Computed values

| formula | functional | overall uniaxial spin fraction at the conduction band minimum in r²SCAN [%] | valley splitting Δ$_{v}$ of the valence band edge at the r²SCAN level [meV] |
|---|---|---|---|
| half-Heusler ScNiSb | r2SCAN with spin-orbit coupling | 33 | 0.000 |